DFT results

La8GeSb5 (I-4) by r2SCAN+rVV10 => conventional cell volume 892.1 Å³, number of atoms in the cell 28
C5H3BrOS (P21/c, no. 14) by r2SCAN+D3(BJ) => conventional cell volume 589.6 Å³, number of formula units Z 4
L12 CrNi3 (Pm-3m, no. 221) by PBEsol => conventional cell volume (Z = 1) 42.74 Å³
CdMg3S4 (Pmm2, no. 25) by PBEsol+D3(BJ) => conventional cell volume 179.2 Å³, number of formula units Z 1